DFT-HSE06 gives TaNbAl6 (P4/mmm) a formation energy from the elements of 0.09 eV atom⁻¹.
DFT-r2SCAN gives LaAgO3 (R-3c) a formation energy from the elements of -1.87 eV atom⁻¹.
DFT-r2SCAN predicts that Ca4MgS5 (Immm) has a formation energy from the elements of -2.28 eV atom⁻¹.
DFT-r2SCAN gives MgAs2O6 (P-31m) a formation energy from the elements of -1.77 eV atom⁻¹.
DFT-PBEsol gives tetragonal TaNi₂Al₅ (I4/mmm, tetragonal) a formation energy from the elements of -0.47 eV atom⁻¹.
GAM predicts that monoclinic RuRh₂Co₂Al₅ (Cm, monoclinic) (remark: doubtful: it includes the strain energy of another functional's geometry) has a formation energy from the elements of -0.77 eV atom⁻¹.
DFT-PBEsol gives orthorhombic SrLaNaSSe₂ (Cmcm, orthorhombic) a formation energy from the elements of -1.72 eV atom⁻¹.
DFT-r2SCAN gives W3Cr13 (Amm2) a formation energy from the elements of 0.11 eV atom⁻¹.